We ran r²SCAN+U on Fe2P2O7 (space group C2/c) and found that its cell volume V (44 atoms) is 760.3 Å³. We ran optB88-vdW on HfW₂Ge₃Si₃ (space group I4mm) and found that its cell volume V is 280.0 Å³, its number of formula units Z is 2 and its volume per atom is 15.55 Å³. We ran PET-OMAD-S (machine-learned potential) on Ta₂W₃ (space group R-3m) and found that its cell volume V (hexagonal axes) is 245.3 Å³, its number of atoms in the cell is 15 and its volume per atom is 16.35 Å³. When Zr₃NbPd₂ (space group P4/mmm) is calculated with DFT-PBEsol, the cell volume V (6 atoms) is 111.0 Å³. We ran revTPSS on orthorhombic Cr₇C₃ and found that its cell volume V is 366.4 Å³ and its number of atoms in the cell is 40. When Ru₃NiAl₄ (space group Cmmm) is calculated with DFT-r2SCAN, the cell volume V (Z = 2) is 207.0 Å³ and the volume per atom is 12.94 Å³. When Ti₂FeNiSb₂ (space group R3m) is calculated with DFT-r2SCAN, the cell volume V (hexagonal axes, 18 atoms) is 305.5 Å³. When Y₄H₁₁F (space group Cm) is calculated with r²SCAN+D3(BJ), the cell volume V is 309.6 Å³, the number of atoms in the cell is 32 and the volume per atom is 9.676 Å³. We ran DFT-r2SCAN on Ni₂SbP₃ (space group Pc) and found that its cell volume V is 204.5 Å³, its number of formula units Z is 2 and its volume per atom is 17.04 Å³. When blossite (Cu₂V₂O₇) is calculated with DFT-r2SCAN, the cell volume V is 1124 Å³ and the number of atoms in the cell is 88. When MgZnSi2O6 (space group R3) is calculated with DFT (LDA), the cell volume V (hexagonal axes, 30 atoms) is 261.0 Å³. When Pb₃Se₄ (space group C2/m) is calculated with DFT-PBEsol, the cell volume V (Z = 2) is 412.1 Å³ and the volume per atom is 29.44 Å³.